At the r2SCAN meta-GGA level, H substituting for O (2-fold site) in ZnMoO4 (P2/c) (1 in 16) shows a net spin moment of the cell of 1 μB.
According to r2SCAN meta-GGA, a neutral La-on-Ba antisite defect (La_Ba) in Ba2LaRuO6 (R-3, No. 148) (cell size N_atoms = 30) (remark: not the ground state) has a net spin moment of the cell of 8 μB and a largest spin moment on one atom of 1.716 μB.
According to rVV10, Ga substituting for Hg (site 1 of 2) in Hg3ZrSe2Cl6 (P21/c) (16.7% Ga) has a net spin moment of the cell of 0.993 μB and a largest spin moment on one atom of 0.217 μB.
According to DFT (PBEsol), a neutral O vacancy (V_O) (site 3 of 8) in ordered Hf0.25Ti0.75O2 (Cm, No. 8) (cell size N_atoms = 36) (remark: doubtful: the moment doesn't fit the electron count, so bands are partly filled on this k-mesh) has a net spin moment of the cell of 0.516 μB and a largest spin moment on one atom of 0.099 μB.
At the DFT (PBEsol) level, a P dopant on an O site (P_O) (next to 2 Pt and 1 Ti) in TiPtO4 (I4_1md, No. 109) (substitution level 1/24) (remark: doubtful: the moment doesn't fit the electron count, so bands are partly filled on this k-mesh) shows a net spin moment of the cell of 0.788 μB and a largest spin moment on one atom of 0.237 μB.
According to r²SCAN+D3(BJ), a Rh dopant on a S site (Rh_S) (site 1 of 3) in V5S8 (C2/m, No. 12) (substitution level 1/16) (remark: doubtful: the run may have ended in a false, metastable or unconverged electronic or spin state) has a net spin moment of the cell of 17 μB and a largest spin moment on one atom of 1.952 μB.
At the DFT-LDA level, a neutral La-on-Tl antisite (site 1 of 2) in LaYTl2S4 (P2/m) (32-atom cell) (remark: doubtful: the moment doesn't fit the electron count, so bands are partly filled on this k-mesh) shows a net spin moment of the cell of 0.894 μB and a largest spin moment on one atom of 0.348 μB.
At the r2SCAN meta-GGA level, a neutral Mg vacancy (V_Mg) in Mg2GeSe4 (I-42m, No. 121) (cell size N_atoms = 35) shows a net spin moment of the cell of 2 μB and a largest spin moment on one atom of 0.233 μB.
At the TASK level, a neutral Li interstitial (Li_i) in Ba2UCu2S5 (C2/m, No. 12) (cell size N_atoms = 30) shows a net spin moment of the cell of 7 μB and a largest spin moment on one atom of 2.385 μB.
According to PBEsol+D3, a N dopant on an O site (N_O) (site 1 of 6) in CdHg2SeO6 (P-1, No. 2) (substitution level 1/24) has a net spin moment of the cell of 1 μB and a largest spin moment on one atom of 0.778 μB.
According to DFT (PBEsol), a neutral F vacancy in Mg2PbF6 (P-31m) (27-atom cell) has a net spin moment of the cell of 1 μB and a largest spin moment on one atom of 0.236 μB.
At the DFT (PBEsol) level, a neutral As-on-Mg antisite in CsMg2Zn2As3 (P-4m2) (32-atom cell) (remark: doubtful) shows a net spin moment of the cell of 0.109 μB and a largest spin moment on one atom of 0.028 μB.